Formula & Symmetry & Method & Remark & Result \\
\hline
Gd3NbO7 & Cmcm & r²SCAN & has imaginary modes & minimum phonon frequency (negative if imaginary) -58 cm-1; phonon cutoff frequency 832 cm-1 \\
double perovskite Ba$_2$EuSbO$_6$ & - & r²SCAN & has imaginary modes & minimum phonon frequency (negative if imaginary) -75 cm-1; phonon cutoff frequency 747 cm-1 \\
titanium tungsten nitride (TiW$_3$N$_4$) & Pm$\bar{3}$m & r²SCAN & has imaginary modes & minimum phonon frequency (negative if imaginary) -367 cm-1; phonon cutoff frequency 604 cm-1 \\
CuCoP$_2$O$_7$ & P1 & r2SCAN+U & has imaginary modes & minimum phonon frequency (negative if imaginary) -51 cm-1; phonon cutoff frequency 1210 cm-1; highest Γ-point LO phonon wavenumber 1210 cm-1 \\
lanthanum aluminum oxide (LaAlO$_3$) & I4/mcm & r²SCAN & has imaginary modes & minimum phonon frequency (negative if imaginary) -29 cm-1; phonon cutoff frequency 769 cm-1 \\
intermetallic ErTc$_2$ & P6$_3$/mmc & r²SCAN & has imaginary modes & minimum phonon frequency (negative if imaginary) -61 cm-1; phonon cutoff frequency 265 cm-1 \\
molybdenum sulfide (MoS$_2$) & P6$_3$/mmc & r2SCAN+rVV10 & has imaginary modes & minimum phonon frequency (negative if imaginary) -20 cm-1; phonon cutoff frequency 474 cm-1 \\
barium bismuth indium oxide (Ba$_4$BiInO$_8$) & Cmmm & r²SCAN & has imaginary modes & minimum phonon frequency (negative if imaginary) -20 cm-1; phonon cutoff frequency 665 cm-1 \\
titanium molybdenum nitride (Ti$_7$MoN$_8$) & Fm$\bar{3}$m & r²SCAN & has imaginary modes & minimum phonon frequency (negative if imaginary) -187 cm-1; phonon cutoff frequency 627 cm-1 \\
strontium chromium fluoride (SrCrF$_6$) & R$\bar{3}$ & r2SCAN+U & has imaginary modes & minimum phonon frequency (negative if imaginary) -23 cm-1; phonon cutoff frequency 702 cm-1; highest Γ-point LO phonon wavenumber 702 cm-1 \\
La2MgO4 & Cmce & r²SCAN & has imaginary modes & minimum phonon frequency (negative if imaginary) -56 cm-1; phonon cutoff frequency 703 cm-1; highest Γ-point LO phonon wavenumber 703 cm-1 \\
strontium iron fluoride (SrFeF$_6$) & R$\bar{3}$m & r2SCAN+U & has imaginary modes & minimum phonon frequency (negative if imaginary) -419 cm-1 \\
LaF3 & P63cm & r²SCAN & has imaginary modes & minimum phonon frequency (negative if imaginary) -23 cm-1; phonon cutoff frequency 453 cm-1; highest Γ-point LO phonon wavenumber 453 cm-1 \\
SrAg$_2$MnV$_2$O$_8$ & C2/c & r2SCAN+U & has imaginary modes & minimum phonon frequency (negative if imaginary) -25 cm-1; phonon cutoff frequency 914 cm-1 \\
indium niobium oxide (InNb$_3$O$_9$) & P2$_1$ & r²SCAN & has imaginary modes & minimum phonon frequency (negative if imaginary) -16 cm-1; phonon cutoff frequency 959 cm-1; highest Γ-point LO phonon wavenumber 959 cm-1 \\
Na3As-type Rb$_3$Sb & - & r2SCAN+rVV10 & has imaginary modes & minimum phonon frequency (negative if imaginary) -13 cm-1; phonon cutoff frequency 109 cm-1; highest Γ-point LO phonon wavenumber 109 cm-1 \\
Cu$_2$OF$_2$ & Ibam & r²SCAN & has imaginary modes & minimum phonon frequency (negative if imaginary) -177 cm-1 \\
Ag$_2$HgSnSe$_3$S & Cm & r2SCAN+rVV10 & has imaginary modes & minimum phonon frequency (negative if imaginary) -11 cm-1 \\
BaAs$_2$F$_8$ & C2/m & r2SCAN+rVV10 & has imaginary modes & minimum phonon frequency (negative if imaginary) -29 cm-1; phonon cutoff frequency 688 cm-1; highest Γ-point LO phonon wavenumber 682 cm-1 \\
lanthanum cobalt scandium oxide (La$_2$CoScO$_6$) & Fm$\bar{3}$m & r2SCAN+U & has imaginary modes & minimum phonon frequency (negative if imaginary) -198 cm-1; phonon cutoff frequency 813 cm-1 \\
barium lanthanum bismuth oxide (Ba$_2$LaBiO$_6$) & Pn$\bar{3}$ & r²SCAN & has imaginary modes & minimum phonon frequency (negative if imaginary) -71 cm-1; phonon cutoff frequency 660 cm-1 \\